Within r²SCAN, a (121) slab of perovskite InCrO3 is found to have an adsorption energy for NH3 bound to a cationic metal or metalloid centre of -1.65 eV. A (211) slab of pyrochlore Lu2V2O7 (No. 227) (on: cation) was studied in r2SCAN+U, where its adsorption energy for NH3 bound to a cationic metal or metalloid centre equals -1.28 eV.